According to r²SCAN, Sr$_{3}$Zn$_{2}$In$_{4}$ (C2/m, no. 12) has a shortest Zn–In distance of 2.72 Å, a shortest Sr–Zn distance of 3.41 Å and a shortest Sr–In distance of 3.42 Å. According to r2SCAN+rVV10, Ga$_{2}$Al$_{4}$Sb$_{3}$As$_{3}$ (C2, no. 5) has a modulus of elasticity in shear of 39 GPa and a Young's modulus of elasticity of 97 GPa. According to r2SCAN+rVV10 with HSE06 band edges, orthorhombic LaGaO$_{3}$(001)/SiC(110) [F-43m] has a valence band offset E$_{v}$(LaGaO$_{3}$) − E$_{v}$(SiC) of -2.35 eV and a conduction band offset E$_{c}$(LaGaO$_{3}$) − E$_{c}$(SiC) of 0.93 eV. At the r²SCAN level, Zr$_{0.667}$Ni$_{0.333}$ metallic glass (remark: a learned potential made the glass; not converged) shows a thermoelectric power (TEP) at room temperature of 3.1 μV/K. According to r²SCAN, Sc$_{2}$CrInC (P4/mmm, no. 123) has a modulus of elasticity in shear of 83.3 GPa, a Young's modulus of elasticity of 198 GPa, a Poisson ratio of 0.19, a density of 5.26 g/cm³, an incompressibility K of 107 GPa and a universal anisotropy index A^U of 0.13. At the r2SCAN+rVV10 level, AgInSe2 (P3m1) shows an Ag 4d orbital occupancy per atom of 9.8, a silver 4d band centre (filled states only, Fermi level at zero) of -3.84 eV, an In 5s orbital occupancy per atom of 1.1, an indium 5s band centre (filled states only, Fermi level at zero) of -6.89 eV, an In 5p orbital occupancy per atom of 1.5 and a Se 4p orbital occupancy per atom of 4.6. At the r²SCAN level, Au5Cu4Al (P4/mmm) shows a density of states N(E) averaged over approximately E$_{F}$ ± 0.4 eV of 0.276 states/eV per atom. At the r²SCAN level, AgZnAsO$_{4}$ (I-4, no. 82) shows a lowest Γ-point phonon frequency excluding acoustic modes (imaginary reported as negative) of 53.93 1/cm, an average high-frequency dielectric constant of 3.447, a n$_{∞}$ (orientational average) of 1.857 and a signed birefringence (n$_{ε}$ − n$_{ω}$) of -0.064. According to HSE12s, H$_{6}$O$_{2}$ICl (R3m, no. 160) (under biaxial strain of -3% in the (0001) plane, other dimensions fixed) has a theoretical lowest direct bandgap of 5.699 eV. According to HSE, Co migration by the interstitial mechanism in Y3Al5O12 (Ia-3d) (garnet, charge +3, unpaired electrons: 4) has a migration barrier for 3D diffusion of 0.97 eV. At the r²SCAN level, MnPd12Cu6 (R-3) shows a normalized volume derivative of the magnetic moment, (V/M)(dM/dV) of 0.23 and an incompressibility K of 171 GPa. According to HSE06 with r2SCAN's spin-orbit shift, a Mo$_{0.5}$W$_{0.5}$S$_{2}$/MoS$_{2}$ van der Waals heterostructure has a theoretical E$_{g}$(MoS$_{2}$) of 2.07 eV and a theoretical E$_{g}$(Mo$_{0.5}$W$_{0.5}$S$_{2}$) of 2.05 eV. At the r²SCAN level, BaMg$_{3}$Ga$_{2}$ (C2/m, no. 12) shows a perceptual lightness L* of 80, a CIE 1976 a* coordinate of 2, a yellowness (b*) of -3 and a chroma in the CIE L*a*b* colour space of 3. According to r²SCAN, Mn$_{3}$Co$_{4}$Al (I4/mmm, no. 139) has an absorptive part of the interband relative permittivity at 0.5 eV of 105, an absorptive part of the interband relative permittivity at 0.75 eV of 56, an absorptive part of the interband relative permittivity at 1 eV of 29, an absorptive part of the interband relative permittivity at 1.25 eV of 18 and an absorptive part of the interband relative permittivity at 1.5 eV of 12. At the r²SCAN level, ErNiSn (Pnma) shows an unscreened plasma frequency of 3.63 eV, a √⟨v_F²⟩ of 4.49 ×10⁵ m/s, a figure of merit ρ$_{0λ}$ of 17.6 ×10⁻¹⁶ Ω m², a minimum unscreened plasma frequency of 3.24 eV, a max. plasma freq. of 4.31 eV and an electrical resistivity times electron mean free path (ρ·λ) for transport along the best axis of 12.2 ×10⁻¹⁶ Ω m². At the r2SCAN with HSE06's shift level, amorphous hafnium lanthanum oxynitride (La/(Hf+La) = 0.26, N/(N+O) = 0.41) (remark: a learned potential made the glass) shows a theoretical Tauc gap of 3.301 eV and a refractive index at a wavelength of 633 nm of 2.370. At the r²SCAN level, BaPaNbO$_{6}$ (P-31c, no. 163) shows a Nb 4d orbital occupancy per atom of 2.5, an occupied Nb 4d band centre relative to the VBM of -3.25 eV, an O 2p orbital occupancy per atom of 4.8 and an occupied O 2p band centre relative to the VBM of -1.84 eV. At the r2SCAN, for the best-conducting or the mean polarisation level, V$_{2}$SnC MAX phase (remark: above a zero of ε1 at 1.63 eV that is too damped to count) shows a lowest plasmon resonance energy (max-conductivity or avg. polarization) of 17.48 eV. At the optB86b-vdW level, Hf2SnPtSe8 (P2/m) shows a density of states N(E) averaged over approximately E$_{F}$ ± 0.4 eV of 0.271 states/eV per atom. At the phonons at Γ and the response to a field (r2SCAN) level, KAlH2 (Cmcm) shows a relative permittivity ε$_{r}$ (static, AMSET input) of 8.0 and an effective PO phonon energy ħω_PO of 32 meV. According to mBEEF, NbIn (I4/mmm) has a density of states N(E) averaged over approximately E$_{F}$ ± 0.4 eV of 0.618 states/eV per atom. At the HSE level, a (110)-oriented surface of BaBi$_{2}$F$_{8}$ (C2/m, no. 12) (F termination above BiF, from the bulk band edges) shows a CBM depth below vacuum of 1.87 eV. At the r2SCAN+rVV10 level, Pd$_{2}$CrO$_{6}$ (P-1, no. 2) shows a local magnetic moment on Cr of 1.78 Bohr magnetons. According to r2SCAN+rVV10, Na2PrAsSe2S2 (P21) has a density of 4.13 g/cm³. At the r2SCAN shifted to the HSE06 gap level, Bi$_{4}$MgO$_{8}$ (P1, no. 1) shows a static index of refraction (electronic only) of 2.37, a high-frequency dielectric constant of 5.62, a RI at 589 nm of 2.70, a zero-frequency electronic birefringence Δn(0) of 0.186, a Δn(589 nm) of 0.477 and an optical absorption edge at 1 μm⁻¹ (direct transitions only) of 2.16 eV. At the r²SCAN level, Ru4CuGa5 (P4/mmm) shows an unscreened intraband plasma energy of 5.47 eV, a smallest principal Drude plasma energy ħω_p of 3.64 eV, an energy of the lowest-lying plasmon of 19.57 eV, a solar energy absorption of an opaque layer of 42 %, a T$_{lum}$ (film thickness 10 nm) of 35 % and a spectral width of the indefinite-permittivity range of 0.00 eV. According to r2SCAN+rVV10, CaSn$_{5}$Se$_{6}$ (C2/m, no. 12) has a splitting of the top two valence bands of 0.36 eV. At the HSE level, SrMn$_{4}$F$_{12}$ (Im-3m, no. 229) shows a theoretical energy gap for one spin direction of 8.50 eV. At the HSE level, Ni in place of Pt at the interface of PtSi(001) on Si(001) (0.84×10¹⁴ per cm²) (remark: another sort of site lies lower; an idealized interface; the same calculation in r2SCAN failed its lab check) shows a dopant energy at the interface relative to that in bulk PtSi of -0.06 eV and a Δφ$_{Bn}$, doped minus clean interface of -0.01 eV. According to HSE06 with r2SCAN's spin-orbit shift, a ZrS$_{2}$/GaSe van der Waals heterostructure has a theoretical E$_{g}$(GaSe) of 2.98 eV and a theoretical E$_{g}$(ZrS$_{2}$) of 1.98 eV. At the r2SCAN+rVV10 level, Cs$_{3}$BeBr$_{5}$ (I4/mcm, no. 140) shows a formation energy per atom of -1.82 eV atom⁻¹. At the r2SCAN+rVV10 level, Sr2GaSnTe5 (Cmc21) shows a Te-5p N(E$_{F}$) per eV per Te atom of 0.39.